L12 scandium trialuminide, CB electrons by r²SCAN + spin-orbit coupling (remark: The undoped crystal's own electrons and holes change the coefficient by 10 μV/K or more up to 10²⁰ per cm³ at 300 K, up to 10²¹ at 600 K and up to 10²¹ at 900 K, and the second set's often at heavier doping and lower temperature too. Those values, of which some even have their sign reversed, hang on the overlap, and on giving electrons and holes the same relaxation time. r2SCAN can close a real gap. HSE06 gives these bands no gap) -> Seebeck coefficient at 900 K (doping 1e+18 per cm³) 2 μV/K, Seebeck coefficient at 900 K (doping 1e+19 per cm³) 2 μV/K, Seebeck coefficient at 900 K (doping 1e+20 per cm³) 2 μV/K, Seebeck coefficient at 900 K (doping 1e+21 per cm³) 3 μV/K
Pt2AsO6 in P4_2/mnm, tetragonal by HSE06 hybrid DFT -> calculated band gap 0.00 eV